Calculations on V$_4$GaSnC$_2$ [P-6m2, hexagonal] with HSE12 yield a bulk modulus of 193 GPa. With r2SCAN meta-GGA, we obtain for MgPd4Ag [Cmmm] an interband ε2 (3 eV) of 9.2 and an interband ε2 (5 eV) of 4.9. Calculations on Ga2Te3 [Cc] (at 600 K) with r2SCAN+rVV10 yield a median free path (heat carriers) of 33 nm, a median speed (heat carriers) of 1.7 km/s and a median lifetime (heat carriers) of 18 ps. With r2SCAN+D3(BJ), we obtain for C$_{18}$H$_{10}$F$_2$N$_2$O$_4$ [P-1, triclinic] a density of states within about 0.4 eV of the Fermi level of 0.087 states/eV per atom. With r2SCAN meta-GGA, we obtain for Fe$_7$Pd$_6$ [Pbam, orthorhombic] a density of 9.73 g/cm³, an energy above competing phases of 59 meV/atom, a cohesive energy of 4.45 eV/atom and a states at Fermi level of 0.45 per eV per atom. Calculations on EuMn$_7$O$_{12}$ [Im-3, cubic] with r2SCAN+U yield a wavelength (dip in reflectance) of 620 nm and a reflectance (dip in reflectance) of 12 %. With r2SCAN+rVV10, we obtain for Hf$_3$TaSe$_6$Te$_2$ [P2/m, monoclinic] an energy of formation of -1.23 eV/atom. With r2SCAN meta-GGA, we obtain for Y$_3$Co$_7$B$_2$ [P6$_3$/mmc, hexagonal] a largest spin moment within a sphere of 1.74 μB, a mean spin splitting in the top 1 eV of filled states of 0.018 eV, a mean spin splitting in the bottom 1 eV of empty states of 0.016 eV, a largest spin polarisation of a current of 0.0 % and a best other order less best altermagnet of 0.0 meV per magnetic atom. With HISS, we obtain for β-ZrSi (remark: without LO-TO splitting) a top optical phonon of 414 cm-1. Calculations on C$_{13}$H$_9$Fe$_2$NO$_6$S [P-1, triclinic] with r2SCAN+rVV10 yield an energy above hull of 296 meV/atom, a cohesive energy of 5.22 eV/atom and a density of 1.91 g/cm³. Calculations on CsCdInCl$_6$ [P312, trigonal] with r2SCAN with spin–orbit coupling yield a valence spin splitting of 25 meV, a valence spin splitting coefficient α of 0.12 eV Å and a conduction spin splitting of 0.00 meV. With r2SCAN+U, we obtain for Rb$_3$Cu$_2$HgF$_9$ [C2, monoclinic] a volume of 15.3 Å³/atom. Calculations on In$_2$SnTe [I-42d, tetragonal] with r2SCAN+rVV10 yield a mean phonon frequency (In) of 105 cm-1, a mean phonon frequency (Sn) of 122 cm-1 and a mean phonon frequency (Te) of 98 cm-1. With r2SCAN meta-GGA, we obtain for La2CeCuS5 [Cmc21] an energy of formation of -2.11 eV/atom. Calculations on Ag2MgSbSe4 [I-4] with r2SCAN+rVV10 yield a magnetisation of 0.029 T and a spin polarisation at Fermi level of 20 %. With HSE06 hybrid DFT, we obtain for the O–Be complex (O$_{\mathrm{C}}$–Be$_{\mathrm{C}}$) in cubic diamond (C) a net spin moment (charge +1) of 1 μB, a net spin moment (charge 0) of 0 μB, a net spin moment (charge -1) of 1 μB and a net spin moment (charge -2) of 0 μB.